{"compound": "KMgBO₃", "space_group": "#198", "method": "r2SCAN shifted to the HSE06 gap", "refractive index extrapolated to infinite wavelength": 1.54, "electronic dielectric constant": 2.39, "refractive index n (λ = 589 nm)": 1.56, "constringence": 72, "lowest photon energy with direct absorption coefficient α_dir ≥ 1 μm⁻¹ [eV]": 6.94, "theoretical absorption onset energy minus bandgap [eV]": 0.71}
{"compound": "ordered Zn₀.₂Cd₀.₈S", "space_group": "#82", "method": "PBEsol", "conduction-band effective mass [mₑ]": 0.12}
{"compound": "Sr₂Pt₃O₈", "space_group": "#166", "method": "r2SCAN", "average Sr Bader charge [e]": 1.64, "average Pt Bader charge [e]": 1.57, "average O Bader charge [e]": -1.00}
{"compound": "Ta₆CoSn₂", "space_group": "#189", "method": "r2SCAN", "product of resistivity and electron mean free path along the least favourable axis [×10⁻¹⁶ Ω m²]": 32.3}
{"compound": "CuHg(SeO₃)₂", "space_group": "#14", "method": "LDA", "remark": "in its own antiferromagnetic order", "magnetization M [μB per atom]": 0.00}
{"compound": "K₂ThSeS₂", "space_group": "#12", "system": "Th_K defect, site 2d at 0 0.5 0.5", "method": "r2SCAN+rVV10 with HSE06 band edges", "full width at half maximum of the emission band at 300 K for hole capture at charge +2 [eV]": 0.32}
{"compound": "SrCuHgF₆", "space_group": "#5", "method": "r2SCAN", "theoretical Eg^dir [eV]": 1.54, "theoretical band gap including spin-orbit coupling [eV]": 1.52}
{"compound": "Ag₂MnSiSe₄", "space_group": "#31", "method": "HSE06", "theoretical Eg^dir [eV]": 1.98, "theoretical band gap including spin-orbit coupling [eV]": 1.97}
{"compound": "ZnHg3Te4", "space_group": "R3m", "method": "r2SCAN", "minimum optical phonon frequency ω_min at the Γ point (imaginary modes negative) [1/cm]": 17.64}
{"compound": "Zr2TaN3", "space_group": "Immm", "method": "HSE06", "formation energy per atom [eV/atom]": -1.54}
{"compound": "dysprosium trihydride (DyH₃)", "space_group": "#165", "method": "r2SCAN", "Im ε_inter at ħω = 3 eV": 7.4, "Im ε_inter at ħω = 5 eV": 6.3}
{"compound": "La₄SnPSe₂", "space_group": "#10", "method": "r2SCAN+rVV10", "occupied Sn 5p band center relative to the Fermi level [eV]": -1.25, "electron occupation of the 3p subshell per phosphorus atom": 3.8, "occupied P 3p band center relative to the Fermi level [eV]": -2.48, "electron occupation of the 4p subshell per selenium atom": 4.5, "occupied Se 4p band center relative to the Fermi level [eV]": -4.02}
{"compound": "TlCrOsO₆", "space_group": "#149", "method": "HSE06", "remark": "doubtful: it includes the strain energy of another functional's geometry", "formation energy per atom [eV/atom]": -1.07}
{"compound": "Sr3Mg2In7", "space_group": "R-3m", "method": "r2SCAN", "N(EF) [per eV per atom]": 0.40}
{"compound": "Ti₂V₄CoGa₃", "space_group": "#160", "method": "r2SCAN", "average volume per atom [Å^3/atom]": 14.2}
{"compound": "Pt₃B", "space_group": "#17", "method": "r2SCAN", "remark": "metallic, and in good metals electrons carry most of the heat", "K/G": 3.91, "compressional wave velocity [km s⁻¹]": 4.31, "speed of sound (transverse waves) [km s⁻¹]": 1.88, "mean acoustic wave velocity [km s⁻¹]": 2.12, "Debye temperature TD [K]": 264, "theoretical minimum κL [W m-1 K-1]": 0.78}
{"compound": "α-Fe2O3", "space_group": "R-3c", "method": "r2SCAN+U with independent particles and r2SCAN+U's gap, where absorption reaches 1 per μm", "remark": "by direct transitions alone, 0.04 eV above the indirect gap", "photon energy at which the absorption coefficient reaches 1 μm⁻¹ [eV]": 2.48}
{"compound": "Ag3In2Ga2", "space_group": "C2/m", "method": "r2SCAN", "electron occupation of the 4d subshell per silver atom": 9.8, "occupied Ag 4d band center relative to the Fermi level [eV]": -5.38, "electron occupation of the 5s subshell per indium atom": 1.2, "occupied In 5s band center relative to the Fermi level [eV]": -5.60, "electron occupation of the 5p subshell per indium atom": 2.1, "occupied In 5p band center relative to the Fermi level [eV]": -3.49}
{"compound": "MgBeGe₂As₄", "space_group": "#82", "method": "r2SCAN, on the structure from B3LYP", "ion-clamped dielectric constant from the r2SCAN meta-GGA": 11.60}
{"compound": "Zr₃Pd₃Al₂", "space_group": "#193", "method": "r2SCAN", "real part of the dielectric constant at a wavelength of 633 nm": 2.7, "dielectric loss factor ε″ at 633 nm wavelength": 27}
{"compound": "Bi2RuO6", "space_group": "C2/m", "method": "r2SCAN", "E_hull [meV per atom]": 0.0, "cohesive energy Ec [eV/atom]": 4.27, "ρ [g/cm^3]": 8.58, "spin-orbit-corrected formation energy per atom [eV/atom]": -1.058}
{"compound": "Na₃LaS₃", "space_group": "#148", "method": "r2SCAN+rVV10", "formation energy per atom [eV/atom]": -1.70}
{"compound": "SrHfO3", "space_group": "Pnma", "system": "Hf vacancy, in the growth that favours it most", "method": "r2SCAN with HSE06 band edges", "remark": "further charges may be stable", "formation energy at the VBM for charge state +3 [eV]": 3.32, "formation energy at the VBM for charge state +2 [eV]": 4.58, "formation energy at the VBM for charge state +1 [eV]": 5.80, "formation energy at the VBM for charge state 0 [eV]": 7.01, "formation energy at the VBM for charge state -1 [eV]": 8.92}
{"compound": "4H-silicon carbide", "system": "V_C-mediated B_C diffusion, q = -1", "method": "HSE06", "remark": "this method missed its lab check", "migration energy within the (0 0 1) plane [eV]": 4.17}